First-principles data

When keatite (SiO₂) is calculated with r2SCAN meta-GGA, the electron mass (in the ab plane) is 0.53 m_e and the electron mass (along c) is 0.54 m_e. Measurements on SiO2 (amorphous) find an electron mass of 0.5 m_e (film, tunnelling effective mass, thermally grown thin oxide, Fowler-Nordheim tunnelling).
We ran r2SCAN meta-GGA on K5 La1 O4 in Immm and found that its electron mass (along c) is 0.51 m_e, its electron mass (along b) is 0.55 m_e and its electron mass (along a) is 0.56 m_e.
When Cr2 Na3 S6 Sb1 in C2/m is calculated with r2SCAN meta-GGA, the electron mass (at 8° from [101]) is 1.0 m_e, the electron mass (along b) is 1.5 m_e and the electron mass (at 12° from [10−1]) is 3.8 m_e.
When At2 Cl1 K3 in P3̄m1 is calculated with r2SCAN+rVV10, the electron mass (in the ab plane) is 0.33 m_e and the electron mass (along c) is 0.31 m_e.
When Al1 F1 O1 in P4₁2₁2 is calculated with r2SCAN meta-GGA, the electron mass (in the ab plane) is 0.47 m_e and the electron mass (along c) is 0.43 m_e.
We ran r2SCAN meta-GGA on Ga2 Ge1 S24 V12 in Imm2 and found that its electron mass (along a) is 1.8 m_e, its electron mass (along c) is 3.6 m_e and its electron mass (along b) is 4.3 m_e.
When Cu2 Fe3 O24 P6 Sb1 in P1 is calculated with r2SCAN+U, the electron mass (at 20° from the normal to the ac plane) is 11 m_e and the electron mass (at 9° from a) is 18 m_e.
We ran r2SCAN meta-GGA on Be1 Cs3 F5 in I4/mcm and found that its electron mass (in the ab plane) is 0.48 m_e and its electron mass (along c) is 0.44 m_e.
When As2 Cs4 Mn1 S8 in P1̄ is calculated with r2SCAN+rVV10, the electron mass (at 17° from [101]) is 1.7 m_e, the electron mass (at 16° from the normal to the ac plane) is 7.3 m_e and the electron mass (at 22° from a) is 9.4 m_e.
We ran r2SCAN+rVV10 on C14H12O3 in P-1 and found that its electron mass (at 3° from a) is 1.7 m_e, its electron mass (at 8° from the normal to the ac plane) is 7.8 m_e and its electron mass (at 3° from the normal to the ab plane) is 33 m_e.
When La2 O4 Pd1 in Cmce is calculated with r2SCAN meta-GGA, the electron mass (along b) is 1.3 m_e and the electron mass (along c) is 1.3 m_e.
We ran r2SCAN+rVV10 on C₁₇H₁₇N₃OS in P1̄ and found that its electron mass (at 12° from c) is 3.9 m_e, its electron mass (at 11° from a) is 7.8 m_e and its electron mass (at 11° from the normal to the ac plane) is 12 m_e.